crystal	symmetry	method	MLIP-predicted CLTE at room temperature, averaged over the three axes [10⁻⁶/K]	average linear CTE (300–1000 K, MLIP) [10⁻⁶/K]	Grüneisen γ (300 K, ML potential)	MLIP-predicted isochoric thermal pressure coefficient at room temperature [MPa/K]	α_a(300 K) from a machine-learned interatomic potential [10⁻⁶/K]	linear thermal expansion coefficient along the b axis at room temperature from a machine-learned potential [10⁻⁶/K]
TaMoB2	No. 38	a learned potential, quasi-harmonic to first order, on a structure that the potential relaxed and DFT didn't	5.4	6.5	1.71	4.90	4.7	6.8